* Mn3FeP4 in No. 6: MS2 (remark: other calculations of this phase find no net moment) net moment 4.83 μB per formula unit
* SrCaPbZr3O9 in No. 62: DFT-r2SCAN net moment 0.00 μB per formula unit
* scandium trifluoride in No. 65: r2SCAN+rVV10 net moment 0.00 μB per formula unit
* Cd12Si23C23 in No. 156: DFT-PBEsol net moment 0.00 μB per formula unit
* Mn2FePtNi8 in No. 8: r2SCAN+rVV10 (remark: another spin order may be lower) net moment 16.37 μB per formula unit
* Ca2FeGaO5 in No. 46: DFT-r2SCAN net moment 0.00 μB per formula unit
* Ba3Mn2O8 in R-3m: r2SCAN+U net moment 0.00 μB per formula unit
* Li4MnVAs3O12 in No. 1: PBEsol+U (remark: another spin order may be lower) net moment 7.00 μB per formula unit
* Ba2YAsO6 in No. 225: DFT-r2SCAN net moment 0.00 μB per formula unit
* Ca3MgTe4 in Pm-3m: r2SCAN+rVV10 net moment 0.00 μB per formula unit
* Cd5TeS4 in No. 119: r2SCAN+rVV10 net moment 0.00 μB per formula unit
* LiY2TaO6 in No. 14: DFT-HSE06 net moment 0.00 μB per formula unit